Formula	Space group	Theory	Result
WTi3C4	Pmm2	HSE06	unit cell volume 84.46 Å³; number of atoms in the cell 8
Mg2O3Zn	P4/nmm	r2SCAN	unit cell volume (Z = 2) 113.2 Å³
tetragonal BaO2	I4/mmm	PET-MAD-S 1.6 (machine-learned potential)	unit cell volume 98.91 Å³; number of formula units Z 2
AsInO3	Pnma	PBE0	unit cell volume (Z = 4) 249.4 Å³; volume per atom 12.47 Å³